Q: What does DFT-PBEsol give for CsLiCdTe2 in I-4m2?
A: The unit cell volume is 325.8 Å³ and the number of formula units Z is 2.

Task: estimate the r²SCAN+rVV10 result for kagome-staircase nickel orthovanadate.
Answer: volume of the conventional unit cell (52 atoms) 541.6 Å³ and volume per atom 10.42 Å³